Computed values

1. monoclinic PuLiKCl5 in C2/c, #15: r2SCAN+U magnetisation 0.24 T